Simulation summary

Compound & Symmetry & Case & Functional & Remark & Result \\
\hline
Ta-Nb-Co compound TaNbCo & P4/nbm & superlattice with 2/2 periodicity & PET-OMat-S (machine-learned potential) & - & heat of formation -0.20 eV atom⁻¹ \\
yttrium uranium oxide Y$_6$UO$_{12}$ & R$\bar{3}$ & holes & HSE06 + spin-orbit coupling & The holes are so heavy that they may hop rather than move in bands, which the calculation assumes & thermopower at 300 K for a doping level of 1e+18 cm⁻³ 788 μV K⁻¹; thermopower at 300 K for a doping level of 1e+19 cm⁻³ 590 μV K⁻¹; thermopower at 300 K for a doping level of 1e+20 cm⁻³ 391 μV K⁻¹; thermopower at 300 K for a doping level of 1e+21 cm⁻³ 192 μV K⁻¹ \\
GaAlAsSb & R3m & - & PBEsol & - & V/N 25.8 A^3/atom \\
indium fluoride InF$_3$ & R$\bar{3}$c & - & r2SCAN & - & electron–LO-phonon coupling constant α$_e$ 3.73; electron polaron binding energy 167 meV; e⁻ polaron eff. mass 1.2 m_e; Frohlich coupling strength for holes 9.65; averaged LO-phonon energy E$_{LO}$ 43 meV \\
rhodium copper arsenide RhCuAs & F$\bar{4}$3m & - & HSE06 & - & computed band gap 0.00 eV \\
ZnMnO2 & Pna21 & - & r2SCAN+U & - & effective mass of electrons 0.29 m_e \\
magnesium beryllium telluride MgBeTe$_2$ & I$\bar{4}$2d & temperature: 600 K & r2SCAN+rVV10 & - & cubic-to-harmonic force ratio in percent at classical thermal displacements 28; percentage share of four-phonon interactions in the scattering of heat-conducting phonons 25; percentage of lattice thermal conductivity from wave-like tunnelling 2 \\
Co-Ga-Al compound Co$_3$Ga$_2$Al & P4/mmm & - & r2SCAN & - & C$_{11}$ 255 GPa; C$_{12}$ 150 GPa; C$_{13}$ 135 GPa; C$_{33}$ 325 GPa; C$_{44}$ 133 GPa; C$_{66}$ 144 GPa \\